Calculated properties

Task: estimate the r2SCAN+U result for CaCrSiO5 (C2/c, monoclinic).
Answer: bulk modulus 144 GPa

Task: estimate the r²SCAN result for MnNiGe (P4/nmm).
Answer: shortest Ni–Ge bond length 2.40 Å and shortest Mn–Ge bond length 2.51 Å

Q: What does r²SCAN give for La4PdSi3 (Pmm2, orthorhombic)?
A: The ρλ product along the least favorable axis is 63.4 ×10⁻¹⁶ Ω m² and the spin polarization of the current is 25 %.

Q: What does r²SCAN give for the neutral P vacancy in stronadelphite (Sr5(PO4)3F) (P-rich)?
A: The E_form is 13.4 eV.

Q: What does r2SCAN+rVV10 give for CaLa2Te4 (P2/m, monoclinic)?
A: The conduction-band effective mass is 0.44 m0.

Task: estimate the r²SCAN result for Y2Si (Pnma, orthorhombic).
Answer: energy width of the spin-wave spectrum 1090 meV

Q: What does MS0 give for In2SeSH2 (Pm, monoclinic) (superlattice with 2/2 periodicity)?
A: The hole eff. mass (directional harmonic avg.) is 2.866 m0.

Q: What does MACE-MPA-0 (machine-learned potential) give for Ti4IrPt (P4/mmm, tetragonal)?
A: The bulk modulus is 199 GPa.

In the lab, CsCuCl3 (hexagonal, P6122) shows an ordered moment of 0.58 μB (for Cu, 4.2 K).
Q: What does r2SCAN+U+rVV10 give for CsCuCl3 (C2/c, monoclinic)?
A: The highest spin moment in any atom-centred sphere is 0.60 Bohr magnetons and the ΔE (lowest non-altermagnetic order minus lowest altermagnetic order) is -9.1 meV per magnetic atom.

Q: What does r²SCAN give for a neutral Y vacancy in Y2Ir4RhB4 (Fmmm) (33-atom cell)?
A: The average outward breathing displacement of the defect's nearest neighbours is 0.000 Å and the maximum displacement of a host atom from its unrelaxed position is 0.428 Å.

Q: What does r²SCAN give for Y3Pt2Ga7 (Cmmm, orthorhombic)?
A: The average Bader volume per Y atom is 15.9 Å^3, the average Bader volume per Pt atom is 26.0 Å^3 and the average Bader volume per Ga atom is 19.0 Å^3.

Task: estimate the GGA-PBEsol result for Zn4Mg2Se4TeS (Cm, monoclinic) (remark: without LO-TO splitting).
Answer: maximum zone-center phonon frequency (no LO-TO splitting) 328 cm^-1